DFT results

Compound & Space group & Case & Functional & Theoretical band gap E$_g$ [eV] & measured \\
\hline
CuO$_5$Se & P2$_1$2$_1$2$_1$ & - & HSE06 & 2.36 & - \\
SnGeS$_2$Se$_2$ & P2$_1$/m & two-dimensional structure, 1 layer thick & HISS & 1.36 & - \\
zinc-blende BeTe & - & structure from r2SCAN relaxation & QSGW with the vertex & 3.30 & band gap = 2.8 eV (indirect) \\
strontium yttrium copper oxide (SrY$_3$Cu$_4$O$_8$) & R$\bar{3}$m & - & r2SCAN & 0.00 & - \\
AlIn$_3$SbP$_3$ & Pm & - & HSE06 & 0.57 & - \\
Hg$_5$S$_4$Se & Imm2 & - & N12 & 0.00 & - \\
Gd$_6$PoO$_{12}$ & R$\bar{3}$ & - & HSE06 & 2.58 & - \\
InMoO4F & C2/m & - & HSE06 & 5.47 & - \\
silver mercury aluminum telluride (AgHg$_2$AlTe$_4$) & I$\bar{4}$2m & at p = 3 GPa & GW (G0W0 from r2SCAN) & 1.16 & - \\
CdCu$_2$GeTe$_2$S$_2$ & Fmm2 & - & r2SCAN & 0.23 & - \\
potassium gold selenide (K$_3$AuSe$_{13}$) & P2/c & - & HSE06 & 1.38 & - \\
Ca2Mg3Ag & P63/mmc & - & HSE06 & 0.00 & - \\
PtAl$_4$Ga intermetallic & P4/mmm & - & HSE12s & 0.00 & - \\
AgTh$_2$P$_3$O$_{12}$ & Cc & - & r2SCAN & 4.23 & - \\
Ta$_5$Nb intermetallic & P4/mmm & - & HSE06 & 0.00 & - \\
FeSbO$_4$ & I4$_1$md & biaxially strained by -2.4% in the (001) plane & HSE03 & 2.56 & - \\
cesium lithium osmium oxide (CsLiOs$_2$O$_8$) & C2/m & - & HSE06 & 1.76 & - \\
cesium copper fluoride (CsCuF$_5$) & Immm & - & HSE06 & 2.50 & - \\
calcium hexafluorosilicate & No. 225 & lattice fixed to that of CaTiF6 & vdW-DF-cx & 6.81 & - \\
C$_{16}$H$_{16}$O$_2$ & P2$_1$/c & - & HSE06 & 1.54 & - \\
CoFe$_2$Zn intermetallic & P4mm & - & HSE06 & 0.00 & - \\
Li5PtO5 & C2/m & - & HSE06 & 0.00 & - \\
RhPd$_4$Au intermetallic & C2/m & - & HSE06 & 0.00 & - \\
hafnium gallium antimonide (Hf$_2$GaSb$_3$) & P$\bar{4}$m2 & at p = 3 GPa & HSE06 & 0.00 & - \\